Calculated properties

## Ag₂AlF₆ (space group P2₁/c)
r2SCAN meta-GGA results
saturation magnetisation μ_0M_s: 0.092 T
spin polarization at EF: -100 %

## La₆GeSi₂ (space group Immm)
r2SCAN meta-GGA results
saturation magnetisation μ_0M_s: 0.056 T
spin polarization at EF: 24 %

## Ni3Pd12Cu (space group P4/mmm)
r2SCAN meta-GGA results
saturation magnetisation μ_0M_s: 0.34 T

## NaLaCo₄P₄ (space group P4/mmm)
r2SCAN meta-GGA results
saturation magnetisation μ_0M_s: 0.19 T
spin polarization at EF: 14 %

## Y2FeNi9 (space group Cmmm)
r2SCAN meta-GGA results
saturation magnetisation μ_0M_s: 0.44 T
spin polarization at EF: -51 %

## LaCoAsO₆ (space group C2)
r2SCAN+U results
saturation magnetisation μ_0M_s: 0.11 T

## K₃CeNp₂O₉ (space group Cm)
r2SCAN meta-GGA results
saturation magnetisation μ_0M_s: 0.049 T

## YCoNiGe₂ (space group I4̄m2)
r2SCAN meta-GGA results
saturation magnetisation μ_0M_s: 0.21 T
spin polarization at EF: 2 %

## KPu₂Cl₆ (space group P3̄1m)
r2SCAN+U results
saturation magnetisation μ_0M_s: 0.42 T

## CrIr₃ (space group Pm3̄m)
r2SCAN meta-GGA results
saturation magnetisation μ_0M_s: 0.28 T
magnitude of the spin polarization at the Fermi level: 46 %
energy by which FM order is favored over the best competing order: 97 meV per magnetic atom

## NaCeTiO4 (space group P4/nmm)
r2SCAN+U results
saturation magnetisation μ_0M_s: 0.13 T

## AgNb₃VS₈ (space group R3m)
r2SCAN+rVV10 results
saturation magnetisation μ_0M_s: 0.096 T
spin polarization at EF: -27 %

## Mn₂Ni₉Ir (space group P4/mmm)
r2SCAN meta-GGA results
saturation magnetisation μ_0M_s: 1.30 T
spin polarization at EF: -46 %

## K₂CuP₄O₁₂ (space group Cc)
r2SCAN+U results
saturation magnetisation μ_0M_s: 0.045 T

## EuAg₃P₂S₈ (space group C2/c)
r2SCAN meta-GGA results
saturation magnetisation μ_0M_s: 0.22 T
spin polarization at EF: 55 %

## CoPd₁₂Sn₃ (space group P4/mmm)
r2SCAN meta-GGA results
saturation magnetisation μ_0M_s: 0.16 T
spin polarization at EF: -21 %

## Ba3CrS5 (space group P63/mcm)
r2SCAN meta-GGA results
saturation magnetisation μ_0M_s: 0.013 T
spin polarization at EF: 3 %

## U₂N₂Po (space group I4/mmm)
r2SCAN meta-GGA results
saturation magnetisation μ_0M_s: 0.46 T
spin polarization at EF: 100 %

## BaSr₃Ir₂ (space group C2/m)
r2SCAN+rVV10 results
saturation magnetisation μ_0M_s: 0.003 T
spin polarization at EF: 9 %

## PdPt₃ (space group Cmmm)
r2SCAN meta-GGA results
saturation magnetisation μ_0M_s: 0.14 T
spin polarization at EF: -15 %

## CoNi₂ (space group C2/c)
r2SCAN meta-GGA results
saturation magnetisation μ_0M_s: 1.21 T
spin polarization at EF: -69 %

## RbAgNbBr₆ (space group P3̄1c)
r2SCAN+rVV10 results
saturation magnetisation μ_0M_s: 0.038 T

## NiMn5Br12 (space group C2/m)
r2SCAN+U+rVV10 results
saturation magnetisation μ_0M_s: 0.32 T

## SrPu(PO₄)₂ (space group C2/m)
r2SCAN+U results
saturation magnetisation μ_0M_s: 0.27 T

## HfVMn₂ (space group Fm3̄m)
r2SCAN meta-GGA results
saturation magnetisation μ_0M_s: 0.51 T
spin polarization at EF: -42 %

## Pa₃UO₈ (space group R3̄m)
r2SCAN meta-GGA results
saturation magnetisation μ_0M_s: 0.36 T
spin polarization at EF: 92 %

## V₃CoRh₆ (space group P2₁/m)
r2SCAN meta-GGA results
saturation magnetisation μ_0M_s: 0.009 T
spin polarization at EF: 14 %

## Ag₂MnV₂Se₆ (space group C2/m)
r2SCAN meta-GGA results
saturation magnetisation μ_0M_s: 0.32 T
spin polarization at EF: 100 %

## CeNiAs (space group P-6m2)
r2SCAN meta-GGA results
saturation magnetisation μ_0M_s: 0.20 T

## Ni₈In (space group I4/mmm)
r2SCAN meta-GGA results
saturation magnetisation μ_0M_s: 0.50 T
spin polarization at EF: -65 %

## NbFeGa (space group Imma)
r2SCAN meta-GGA results
saturation magnetisation μ_0M_s: 0.63 T
spin polarization at EF: -9 %

## Sr₄CoFeO₈ (space group Cmmm)
r2SCAN+U results
saturation magnetisation μ_0M_s: 0.44 T